[DFT-r2SCAN] SrCa2Ga (Cmcm): unit cell volume = 567.2 Å³, number of atoms in the cell = 16
[r2SCAN+rVV10] Zr4CoPd (P4/mmm, no. 123): unit cell volume = 115.0 Å³, number of formula units Z = 1
[DFT-PBEsol] AgAl3 (Pm-3m, no. 221): unit cell volume (Z = 1) = 65.69 Å³
[r2SCAN+rVV10] CuMgInTe3 (C222_1, no. 20): unit cell volume = 743.5 Å³, number of formula units Z = 4, volume per atom = 30.98 Å³
[DFT-r2SCAN] Ba2SrAs2 (P-3m1, no. 164): unit cell volume = 183.0 Å³, number of formula units Z = 1
[DFT-r2SCAN] potassium strontium vanadate (Pnma, no. 62): unit cell volume = 431.5 Å³, number of atoms in the cell = 28
[SOGGA11] Ni2Pt (P-3m1, no. 164): unit cell volume = 39.58 Å³, number of atoms in the cell = 3, volume per atom = 13.19 Å³
[optB86b-vdW] CsSnSb (P6_3mc, no. 186): unit cell volume = 245.4 Å³, number of atoms in the cell = 6, volume per atom = 40.90 Å³
[DFT-PBE] RbBe2BO3F2 (R32, no. 155): unit cell volume (hexagonal axes, 27 atoms) = 355.8 Å³
[EAM (force field)] Al2Cu (P-3m1, no. 164): unit cell volume = 91.05 Å³, number of formula units Z = 2
[DFT-r2SCAN] Y2NiPd (P21/m): unit cell volume (Z = 2) = 169.7 Å³
[rSCAN] TiTa2N3 (I4/mmm, no. 139): unit cell volume (12 atoms) = 123.7 Å³
[DFT-HSE06] SrBe2N2 (I4/mcm): unit cell volume (20 atoms) = 235.6 Å³
[DFT-PBEsol] MgHgPb2As4 (I-4, no. 82): unit cell volume = 469.9 Å³, number of atoms in the cell = 16
[DFT-PBE] zinc-blende indium phosphide (F-43m, no. 216): unit cell volume (Z = 4) = 211.6 Å³
[DFT-PBEsol] CrB-type YGe: unit cell volume = 176.1 Å³, number of formula units Z = 4, volume per atom = 22.02 Å³
[DFT-PBEsol] Cd2Mg3ZnS6 (Cm, no. 8): unit cell volume = 544.0 Å³, number of atoms in the cell = 24, volume per atom = 22.67 Å³
[DFT-PBEsol] Ti3Co5 (Cmmm, no. 65): unit cell volume (16 atoms) = 187.6 Å³
[MACE-MPA-0 (machine-learned potential)] Mo6RuCu (Pm-3, no. 200): unit cell volume (Z = 1) = 120.7 Å³
[r2SCAN+rVV10] MnCuAs (Pnma): unit cell volume = 179.3 Å³, number of formula units Z = 4
[r2SCAN+U] cuprous ferrite (R-3, no. 148): unit cell volume (hexagonal axes, Z = 36) = 2210 Å³
[DFT-r2SCAN] BeB2 (Fmm2): unit cell volume (12 atoms) = 91.68 Å³
[RPBE] KNb3O8 (Cmcm): unit cell volume (48 atoms) = 782.9 Å³
[DFT-r2SCAN] Cs3Nb(O2)4 (I-42m, no. 121): unit cell volume = 457.9 Å³, number of atoms in the cell = 24